Computed values

hexagonal SrPt2Si (strontium platinum silicide) in P6222; r2SCAN meta-GGA; Tc (μ* = 0.10): 0.79 K; Tc (μ* = 0.16): 0.17 K
ordered ReSSe0.5Te0.5, two-dimensional crystal; PET-OMAD-S (machine-learned potential); enthalpy of formation: -0.26 eV per atom
monoclinic LiTl3Te2S6 in C2/m; r2SCAN meta-GGA; bandgap (r2SCAN, SOC not included): 0.46 eV
cubic ScAl3(110) on an anti-ThCr2Si2-type Gd2BiO2(101) substrate; r²SCAN+rVV10; interfacial work of separation: 1.39 J/m2; minimum interfacial distance: 1.89 Å; work function difference (film minus the substrate): -0.324 eV